When SrPb₅S₆ (C2/m) is calculated with PET-OMat-S (machine-learned potential), the cell volume (Z = 2) is 654.3 Å³. We ran r2SCAN+U on K2CuPd3F12 (C2/m) and found that its cell volume (36 atoms) is 597.2 Å³. When Tl₄InSbCl₁₂ (P4/mmm) is calculated with r2SCAN+rVV10, the cell volume is 485.1 Å³ and the number of formula units Z is 1. We ran DFT (r2SCAN) on Ti₅TaIn₄ (P4/mmm) and found that its cell volume (Z = 1) is 188.1 Å³. When Pd (Fm-3m) is calculated with DFT (r2SCAN), the cell volume (4 atoms) is 60.20 Å³. When PtPd₂Ge₄ (R3̄m) is calculated with DFT (PBEsol), the cell volume (hexagonal axes) is 362.3 Å³ and the number of formula units Z is 3. We ran r2SCAN+rVV10 on Li₂PbPuCl₈ (P1̄) and found that its cell volume is 321.8 Å³ and its number of atoms in the cell is 12. When Y₅Ga₂Pb₁₃ (P2/m) is calculated with DFT (r2SCAN), the cell volume (20 atoms) is 550.4 Å³ and the volume per atom is 27.52 Å³. We ran r2SCAN+D3(BJ) on MgGa₂ (Fd3̄m) and found that its cell volume (Z = 8) is 436.1 Å³ and its volume per atom is 18.17 Å³. We ran SevenNet-l3i5 (machine-learned potential) on TaPt7 (C2/m) and found that its cell volume (Z = 2) is 254.6 Å³. We ran MACE-MPA-0 (machine-learned potential) on TiMoN₂ (P3̄m1) and found that its cell volume (Z = 1) is 39.65 Å³. When Si4Ge3Sn (P3m1) is calculated with DFT (r2SCAN), the cell volume is 182.2 Å³ and the number of formula units Z is 1. We ran optB86b-vdW on MgZrCuAg (F4̄3m) and found that its cell volume is 279.4 Å³, its number of atoms in the cell is 16 and its volume per atom is 17.46 Å³. We ran DFT (r2SCAN) on Ca₃FeN₃ (P6₃/m) and found that its cell volume (Z = 2) is 220.8 Å³. We ran PET-OMat (a learned potential that was trained on PBE), at its own relaxed structure and not DFT's on cubic sodium chlorate and found that its cell volume is 298.4 Å³, its number of atoms in the cell is 20 and its volume per atom is 14.92 Å³. When MgBeZnSe₃ (P3m1) is calculated with r2SCANh, the cell volume is 131.6 Å³ and the number of formula units Z is 1. When CuAgO₂ (I4₁22) is calculated with DFT (r2SCAN), the cell volume (Z = 4) is 201.1 Å³. When MgSn (Pm3̄m) is calculated with PBEsol+U, the cell volume (Z = 1) is 47.23 Å³. We ran SevenNet-l3i5 (machine-learned potential) on WNbPt2 (Cmmm) and found that its cell volume (Z = 2) is 127.5 Å³ and its volume per atom is 15.94 Å³. When Ta₅W₁₇GeSb (I4mm) is calculated with DFT (r2SCAN), the cell volume (48 atoms) is 810.7 Å³ and the volume per atom is 16.89 Å³. We ran DFT (PBE) on In₂GaAlSb₄ (Pmm2) and found that its cell volume (8 atoms) is 265.8 Å³ and its volume per atom is 33.23 Å³. We ran DFT (PBEsol) on Rb₂KInF₆ (Fm3̄m) and found that its cell volume (40 atoms) is 760.1 Å³. When B2NSb (R3m) is calculated with PET-OMat-S (machine-learned potential), the cell volume (hexagonal axes, Z = 3) is 145.5 Å³. When GaTi₃O₈ (Immm) is calculated with DFT (r2SCAN), the cell volume (Z = 4) is 499.2 Å³.